Calculated properties

HSE06+SOC run on NASICON-type silver zirconium phosphate, mobile holes (h⁺) finished: thermopower S with 1e+18 carriers/cm³ at 600 K = 776 μV/K, thermopower S with 1e+19 carriers/cm³ at 600 K = 577 μV/K, thermopower S with 1e+20 carriers/cm³ at 600 K = 380 μV/K, thermopower S with 1e+21 carriers/cm³ at 600 K = 186 μV/K
r²SCAN+SOC run on InO(OH) (space group Pmn21), electrons finished: thermopower S with 1e+18 carriers/cm³ at 600 K = -413 μV/K, thermopower S with 1e+19 carriers/cm³ at 600 K = -222 μV/K, thermopower S with 1e+20 carriers/cm³ at 600 K = -75 μV/K
HSE06+SOC run on Zn2(PO4)(OH) (space group P-1), electrons finished: thermopower S with 1e+18 carriers/cm³ at 600 K = -475 μV/K, thermopower S with 1e+19 carriers/cm³ at 600 K = -280 μV/K, thermopower S with 1e+20 carriers/cm³ at 600 K = -111 μV/K
HSE06+SOC run on intermetallic YZnSn (space group P6₃/mmc), free carriers (electrons) finished: thermopower S with 1e+18 carriers/cm³ at 600 K = -20 μV/K, thermopower S with 1e+19 carriers/cm³ at 600 K = -20 μV/K, thermopower S with 1e+20 carriers/cm³ at 600 K = -20 μV/K, thermopower S with 1e+21 carriers/cm³ at 600 K = -20 μV/K
HSE06+SOC run on Ga₃AsTe₂Se (space group Cm), free carriers (electrons) finished: thermopower S with 1e+18 carriers/cm³ at 600 K = -479 μV/K, thermopower S with 1e+19 carriers/cm³ at 600 K = -295 μV/K, thermopower S with 1e+20 carriers/cm³ at 600 K = -146 μV/K, thermopower S with 1e+21 carriers/cm³ at 600 K = -50 μV/K
HSE06+SOC run on silver mercury indium sulfide AgHg₂InS₄ (space group I-42m), mobile holes (h⁺) finished: thermopower S with 1e+18 carriers/cm³ at 600 K = 657 μV/K, thermopower S with 1e+19 carriers/cm³ at 600 K = 460 μV/K, thermopower S with 1e+20 carriers/cm³ at 600 K = 272 μV/K, thermopower S with 1e+21 carriers/cm³ at 600 K = 113 μV/K
r²SCAN+SOC run on InTeBr (space group P2₁/c), mobile holes (h⁺) finished: thermopower S with 1e+18 carriers/cm³ at 600 K = 573 μV/K, thermopower S with 1e+19 carriers/cm³ at 600 K = 377 μV/K, thermopower S with 1e+20 carriers/cm³ at 600 K = 195 μV/K, thermopower S with 1e+21 carriers/cm³ at 600 K = 75 μV/K
HSE06+SOC run on strontium bismuth oxide SrBiO₃ (space group R3), mobile holes (h⁺) (remark: The holes are so heavy that they may hop rather than move in bands, which the calculation assumes) finished: thermopower S with 1e+18 carriers/cm³ at 600 K = 846 μV/K, thermopower S with 1e+19 carriers/cm³ at 600 K = 647 μV/K, thermopower S with 1e+20 carriers/cm³ at 600 K = 448 μV/K, thermopower S with 1e+21 carriers/cm³ at 600 K = 246 μV/K
HSE06+SOC run on α-yttrium sulfide fluoride, free carriers (electrons) finished: thermopower S with 1e+18 carriers/cm³ at 600 K = -475 μV/K, thermopower S with 1e+19 carriers/cm³ at 600 K = -280 μV/K, thermopower S with 1e+20 carriers/cm³ at 600 K = -110 μV/K
r²SCAN+SOC run on ThTi₂O₆ (thorium titanate) (space group C2/c), free carriers (electrons) (remark: The electrons are so heavy that they may hop rather than move in bands, which the calculation assumes) finished: thermopower S with 1e+18 carriers/cm³ at 600 K = -821 μV/K, thermopower S with 1e+19 carriers/cm³ at 600 K = -623 μV/K, thermopower S with 1e+20 carriers/cm³ at 600 K = -425 μV/K, thermopower S with 1e+21 carriers/cm³ at 600 K = -229 μV/K
HSE06+SOC run on potassium lithium vanadium oxide K₂LiVO₄ (space group C2/m), free carriers (electrons) (remark: The electrons are so heavy that they may hop rather than move in bands, which the calculation assumes) finished: thermopower S with 1e+18 carriers/cm³ at 600 K = -822 μV/K, thermopower S with 1e+19 carriers/cm³ at 600 K = -623 μV/K, thermopower S with 1e+20 carriers/cm³ at 600 K = -425 μV/K, thermopower S with 1e+21 carriers/cm³ at 600 K = -228 μV/K
r²SCAN+SOC run on SnW2O8 (space group P2/c), electrons finished: thermopower S with 1e+18 carriers/cm³ at 600 K = -591 μV/K, thermopower S with 1e+19 carriers/cm³ at 600 K = -394 μV/K, thermopower S with 1e+20 carriers/cm³ at 600 K = -210 μV/K, thermopower S with 1e+21 carriers/cm³ at 600 K = -75 μV/K